Simulation summary

crystal & symmetry & case & method & result \\
\hline
hexagonal Tl2YCuTe3 & P63/mmc & - & r2SCAN+rVV10 & density 7.20 g/cm^3; formation energy ΔEcp relative to the most competing phases 20 meV/atom; cohesive energy (E_coh) 3.74 eV/atom \\
orthorhombic Ta3Nb3C2N4 & Pmm2 & 2 + 2 superlattice & PET-OMat-S (machine-learned potential) & heat of formation -0.91 eV/atom \\
orthorhombic Mg2PdO4 & Imma & - & r2SCAN & theoretical bandgap energy 1.06 eV \\
tetragonal ZrTa6Nb2S & P4/nmm & no spin & PBE & cohesive energy (E_coh) 7.48 eV/atom; density of states at the Fermi energy 1.16 per eV per atom \\